Simulation summary

When Nb3V5 [#65] is calculated with DFT-r2SCAN, the Fermi-level density of states is 1.22 per eV per atom. When As4CaIn2Sr2 [#12] is calculated with r²SCAN+rVV10, the compression modulus is 46 GPa. We ran r²SCAN+U on CaMg6MnO8 [#123] and found that its E above hull is 94 meV atom⁻¹ and its density is 3.74 g/cm^3. We ran DFT-r2SCAN on AuCo4Ti5 [#123] and found that its L* is 73, its a* value is 2, its color parameter b* is -6 and its chroma C* is 6. When electrons in Sc2Se2S [C2/m] is calculated with HSE06 + spin-orbit coupling, the peak τ-scaled power factor σS²/τ at 300 K is 12 ×10¹⁰ W/(m K² s), the peak τ-scaled power factor σS²/τ at 600 K is 29 ×10¹⁰ W/(m K² s) and the peak τ-scaled power factor σS²/τ at 900 K is 48 ×10¹⁰ W/(m K² s). When Ba2Bi3Pd4Sb [#115] is calculated with r²SCAN+rVV10, the width of the hyperbolic frequency range is 0.00 eV and the interband ε_2 averaged over 800–2500 nm is 31. We ran DFT-r2SCAN on ScMnPt2 [Pmmm] and found that its (ρλ)_max (worst transport axis) is 36.0 ×10⁻¹⁶ Ω m². When AlTa5 [#12] is calculated with DFT-HSE06, the atomic volume is 18 Å³ per atom. When Ba5ClO15Os3 [#185] is calculated with DFT-r2SCAN, the occupation n_5p per Ba atom is 5.9, the barycentre of the filled part of the Ba 5p band referenced to the valence band edge E_v is -11.82 eV, the occupation n_5d per Os atom is 4.8, the barycentre of the filled part of the Os 5d band referenced to the valence band edge E_v is -6.70 eV, the occupation n_3p per Cl atom is 5.8 and the barycentre of the filled part of the Cl 3p band referenced to the valence band edge E_v is -2.85 eV. When La2MnPt4Ga3 [P-4m2] is calculated with DFT-r2SCAN, the occupation n_5d per Pt atom is 8.9, the E_F-referenced center of mass of the occupied Pt 5d partial DOS is -3.74 eV, the occupation n_4s per Ga atom is 1.2, the E_F-referenced center of mass of the occupied Ga 4s partial DOS is -6.93 eV, the occupation n_4p per Ga atom is 2.2 and the E_F-referenced center of mass of the occupied Ga 4p partial DOS is -3.30 eV. We ran DFT-r2SCAN on La5Mg3 [P4/mmm] and found that its unscreened Drude plasma frequency ħω_p is 2.89 eV, its lowest principal unscreened plasma frequency is 1.82 eV, its lowest plasmon energy is 10.42 eV, its −ε_1/ε_2 at 633 nm is 0.43, its α_s (opaque sample) is 37 % and its light transmittance τ_v of a 10 nm layer is 24 %. When ordered Mg0.8Cd0.2Te [#156] is calculated with HSEsol, the ε_s is 8. We ran DFT-r2SCAN on Cd2TeO5 [C2/c] and found that its ΔE(VB1–VB2) is 0.16 eV. We ran DFT-r2SCAN on V(B)^× in B9Ba3O18Y [#176] (B-rich environment, lattice site 6h, frac. coords 0.5 0.12 0.25) and found that its defect formation energy is 9.1 eV. We ran DFT-r2SCAN on defect chalcopyrite cadmium gallium sulfide (temperature: 300 K) and found that its κ_ph ∥ a is 7.3 W/m·K, its phonon thermal conductivity along b is 7.3 W/m·K and its lattice thermal conductivity along the c axis is 7.2 W/m·K. We ran r²SCAN+U on ordered Sr0.375Ca0.625MnO3 [#123] and found that its magnetization M is 0.0 μB/atom.